Crystal, Space group, Method, Volume of the conventional unit cell [Å³], Number of formula units Z
trigonal MgIr2Sn2, "P-3m1, no. 164", HSE12s, 92.54, 1